Calculated properties

r2SCAN gives trigonal Rb₃LiCd₂F₉ (space group P3̄m1) a nearest neighbours (Li–F) of 2.07 Å, a nearest neighbours (Cd–F) of 2.14 Å and a nearest neighbours (Rb–F) of 2.97 Å.